Calculated properties

compound  space group  system  functional  remark  result
Ti4Co  I4/m  (100) facet, 3.5-Å-thick slab  LDA  -  density of electronic states g(E) within roughly 0.2 eV on either side of the Fermi level 1.355 states/eV per atom
BaAuGa  P213  (001) facet, 13.8-Å-thick slab  HSE06  -  density of electronic states g(E) within roughly 0.2 eV on either side of the Fermi level 0.326 states/eV per atom
BaZnCd6  P4/mmm  +2% biaxial (110) strain at constant perpendicular cell length  HSE06  -  density of electronic states g(E) within roughly 0.2 eV on either side of the Fermi level 0.446 states/eV per atom; strain-induced change in total energy 5.948 meV per atom; mean in-plane stress σ_∥ (positive = tensile) 1.692 GPa
SrMgAu5  I-4m2  (100) surface, 3.6 Å film  HSE12  doubtful  density of electronic states g(E) within roughly 0.2 eV on either side of the Fermi level 0.312 states/eV per atom
titanium disulphide (TiS2)  P42/mnm  -  PBEsol  -  density of electronic states g(E) within roughly 0.2 eV on either side of the Fermi level 0.135 states/eV per atom
PtAl5  C2/m  -  AM05  -  density of electronic states g(E) within roughly 0.2 eV on either side of the Fermi level 0.332 states/eV per atom; Drude plasma energy ħω_p averaged over directions 6.980 eV; ρ_0λ averaged over transport directions 10.23 10⁻¹⁶ Ω m²
Ti3Mo4  I4/mmm  (001)-plane biaxial strain: +1.6%  r2SCAN+SOC  -  density of electronic states g(E) within roughly 0.2 eV on either side of the Fermi level 1.036 states/eV per atom
W3Rh  Pm-3n  -  PBEsol  -  density of electronic states g(E) within roughly 0.2 eV on either side of the Fermi level 1.111 states/eV per atom; polycrystalline shear modulus in the Voigt-Reuss-Hill approximation 130.7 GPa; isotropic Young's modulus in the Voigt–Reuss–Hill (VRH) scheme 344.7 GPa; stiffness matrix element C11 613.5 GPa; stiffness matrix element C12 167.4 GPa; stiffness matrix element C44 90.01 GPa
La2RhPt3Pb4  P-4m2  -  r2SCAN+rVV10  doubtful  density of electronic states g(E) within roughly 0.2 eV on either side of the Fermi level 0.622 states/eV per atom
Fe5Ni  P4/mmm  -  HSE06  not the ground state  density of electronic states g(E) within roughly 0.2 eV on either side of the Fermi level 0.392 states/eV per atom; spin polarization P close to the Fermi level -40.41 %; highest spin moment of any atom 3.229 Bohr magnetons
VSn2S4Se2  C2/m  constrained to the TaSn2S4Se2 lattice  rVV10  -  density of electronic states g(E) within roughly 0.2 eV on either side of the Fermi level 0.599 states/eV per atom; spin polarization P close to the Fermi level 53.09 %; highest spin moment of any atom 1.065 Bohr magnetons
TiV2S4Se2  P-3m1  -  rVV10  -  density of electronic states g(E) within roughly 0.2 eV on either side of the Fermi level 0.408 states/eV per atom; spin polarization P close to the Fermi level 19.79 %; highest spin moment of any atom 0.904 Bohr magnetons
Pt7AlGe2  I4/mmm  (100) facet, 7.9-Å-thick slab  N12  -  density of electronic states g(E) within roughly 0.2 eV on either side of the Fermi level 0.562 states/eV per atom
WMoTaC3  P-6  -  r²SCAN  -  density of electronic states g(E) within roughly 0.2 eV on either side of the Fermi level 0.376 states/eV per atom
Ru4CuAl5  P4/mmm  -  rSCAN  -  density of electronic states g(E) within roughly 0.2 eV on either side of the Fermi level 0.576 states/eV per atom
MoPt2  Immm  -1.5% axial strain in the [100] direction  r²SCAN  -  density of electronic states g(E) within roughly 0.2 eV on either side of the Fermi level 0.593 states/eV per atom; Fermi-surface average of v_F 5.456 10⁵ m/s; strain-induced change in total energy 4.131 meV per atom; uniaxial tensile stress (negative in compression) -6.194 GPa